Simulation summary

ZnCaSrP2 [Cmc2_1] / r2SCAN / distance to the convex hull 62 meV per atom / cohesive energy 3.53 eV atom⁻¹ / crystal density 3.46 g cm⁻³
Ag2SrF6 [Cmcm] / r2SCAN / distance to the convex hull 102 meV per atom / cohesive energy 3.63 eV atom⁻¹ / crystal density 4.82 g cm⁻³
CuFeCs2H6 [P-3m1] / r2SCAN / distance to the convex hull 15 meV per atom / cohesive energy 2.55 eV atom⁻¹ / crystal density 4.11 g cm⁻³
In2Pt5S6 [P2_1/c] / r2SCAN / distance to the convex hull 93 meV per atom / cohesive energy 4.43 eV atom⁻¹ / crystal density 8.64 g cm⁻³ / formation energy E_f calculated with spin–orbit coupling (SOC) -0.492 eV atom⁻¹
Ti5Bi4Sr2O18 [P1] / r2SCAN / distance to the convex hull 3 meV per atom / cohesive energy 5.70 eV atom⁻¹ / crystal density 6.94 g cm⁻³ / formation energy E_f calculated with spin–orbit coupling (SOC) -2.622 eV atom⁻¹
Tc3LaO12 [R3c] / r2SCAN / distance to the convex hull 0.0 meV per atom / cohesive energy 5.41 eV atom⁻¹ / crystal density 3.30 g cm⁻³
C13H18N2O [P2_1] / r²SCAN+rVV10 / distance to the convex hull 138 meV per atom / cohesive energy 4.69 eV atom⁻¹ / crystal density 1.32 g cm⁻³
FeN2H6PO4 [Pnma] / r²SCAN+U / distance to the convex hull 0.0 meV per atom / crystal density 2.49 g cm⁻³
La2P3N7 [C2/c] / r2SCAN / distance to the convex hull 0.0 meV per atom / cohesive energy 5.55 eV atom⁻¹ / crystal density 5.23 g cm⁻³
In2TeS4 [I4/m] / r²SCAN+rVV10 / distance to the convex hull 48 meV per atom / cohesive energy 3.38 eV atom⁻¹ / crystal density 4.51 g cm⁻³ / formation energy E_f calculated with spin–orbit coupling (SOC) -0.504 eV atom⁻¹
RaLuFe4O7 [P1] / r²SCAN+U / distance to the convex hull 31 meV per atom / crystal density 6.75 g cm⁻³ / formation energy E_f calculated with spin–orbit coupling (SOC) -2.204 eV atom⁻¹
NpScSr2O6 [P2_1/c] / r2SCAN / distance to the convex hull 0.0 meV per atom / cohesive energy 6.37 eV atom⁻¹ / crystal density 6.45 g cm⁻³ / formation energy E_f calculated with spin–orbit coupling (SOC) -3.488 eV atom⁻¹
TaTiLaO6 [Pna2_1] / r2SCAN / distance to the convex hull 0.0 meV per atom / cohesive energy 7.21 eV atom⁻¹ / crystal density 6.80 g cm⁻³ / formation energy E_f calculated with spin–orbit coupling (SOC) -3.475 eV atom⁻¹
CrTlGeSe3 [P2_1/m] / r²SCAN+rVV10 / distance to the convex hull 13 meV per atom / cohesive energy 3.61 eV atom⁻¹ / crystal density 6.35 g cm⁻³ / formation energy E_f calculated with spin–orbit coupling (SOC) -0.539 eV atom⁻¹
VTl2Te3O12 [R-3m] / r2SCAN / distance to the convex hull 2 meV per atom / cohesive energy 4.08 eV atom⁻¹ / crystal density 6.73 g cm⁻³ / formation energy E_f calculated with spin–orbit coupling (SOC) -1.286 eV atom⁻¹
Rb2MnSbF6 [I4/mmm] / r²SCAN+U / distance to the convex hull 227 meV per atom / crystal density 4.03 g cm⁻³ / formation energy E_f calculated with spin–orbit coupling (SOC) -2.600 eV atom⁻¹
Sr5B3O9Br [C222_1] / r2SCAN / distance to the convex hull 10 meV per atom / cohesive energy 6.06 eV atom⁻¹ / crystal density 4.28 g cm⁻³
CoPbTlCl5 [C2/c] / r²SCAN+U+rVV10 / distance to the convex hull 79 meV per atom / crystal density 4.46 g cm⁻³ / formation energy E_f calculated with spin–orbit coupling (SOC) -1.079 eV atom⁻¹
HfGaAcO5 [C2/c] / r2SCAN / distance to the convex hull 14 meV per atom / cohesive energy 6.64 eV atom⁻¹ / crystal density 8.02 g cm⁻³ / formation energy E_f calculated with spin–orbit coupling (SOC) -3.272 eV atom⁻¹
YbLi4N2 [I4_1/amd] / r2SCAN / distance to the convex hull 58 meV per atom / cohesive energy 3.20 eV atom⁻¹ / crystal density 4.39 g cm⁻³ / formation energy E_f calculated with spin–orbit coupling (SOC) -0.652 eV atom⁻¹
CsCOF3 [P2_1/c] / r2SCAN / distance to the convex hull 0.0 meV per atom / cohesive energy 4.45 eV atom⁻¹ / crystal density 3.32 g cm⁻³
C10H11N3OS [P-1] / r²SCAN+rVV10 / distance to the convex hull 263 meV per atom / cohesive energy 4.79 eV atom⁻¹ / crystal density 1.46 g cm⁻³
AsP3O9 [Cc] / r2SCAN / distance to the convex hull 12 meV per atom / cohesive energy 4.96 eV atom⁻¹ / crystal density 3.12 g cm⁻³
Pu2CsO8 [P1] / r2SCAN / distance to the convex hull 190 meV per atom / cohesive energy 4.83 eV atom⁻¹ / crystal density 5.69 g cm⁻³ / formation energy E_f calculated with spin–orbit coupling (SOC) -2.193 eV atom⁻¹